Simulation summary

[r2SCAN+rVV10] Co2Si(101) (Pnma)/MgMoO4(110) (C2/m): shortest distance across = 1.79 Å, interface dipole = 0.706 eV
[r2SCAN+rVV10] CoSi2(111) (Fm-3m)/Li2O(111) (Fm-3m): shortest distance across = 2.68 Å, interface dipole = 1.48 eV
[r2SCAN+rVV10] InGaP2(001) (P-4m2) [zincblende (100)]/C(100) (Fd-3m): shortest distance across = 1.90 Å
[r2SCAN+rVV10] Sc3InN(110) (Pm-3m)/Cu2HgGeS4(110) (I-42m): shortest distance across = 2.40 Å, interface dipole = -2.62 eV
[r2SCAN+rVV10] SrPd2(111) (Fd-3m)/In2Ge2O7(110) (C2/m): shortest distance across = 2.11 Å, interface dipole = -2.14 eV
[r2SCAN+rVV10] Pd(100) (Fm-3m)/ZnAl2O4(110) (Fd-3m): shortest distance across = 2.07 Å, interface dipole = -0.14 eV
[r2SCAN+rVV10] In(101) (I4/mmm)/NiO(100) (Fm-3m): shortest distance across = 2.39 Å, interface dipole = 0.112 eV
[r2SCAN+rVV10] Au(110) (Fm-3m)/K2Te(110) (Fm-3m), coincidence cell 2: shortest distance across = 2.78 Å, interface dipole = 2.02 eV
[r2SCAN+rVV10] C(111) (Fd-3m)/BaAgP(0001) (P63/mmc): shortest distance across = 2.64 Å
[r2SCAN+rVV10] Fm-3m Cu(110) on R3m RbIO3(11-20): shortest distance across = 1.96 Å, interface dipole = 0.85 eV
[r2SCAN+rVV10] LaAlO3(01-12) (R-3c)/Ta3I7(001) (Cmce): shortest distance across = 2.47 Å
[r2SCAN+rVV10] Pt2B(0001) (P63/mmc)/Li3Sb(111) (Fm-3m): shortest distance across = 2.37 Å, interface dipole = 2.83 eV